Simulation summary

Compound & Symmetry & Case & Method & Frequency below which heat is carried (50%) [cm-1] & Frequency below which heat is carried (90%) [cm-1] \\
\hline
spinel nickel germanate & - & absolute temperature 600 K & r²SCAN+U & 80 & 186 \\
W₂ScAgO₈ & C2/c & absolute temperature 600 K & r²SCAN & 57 & 649 \\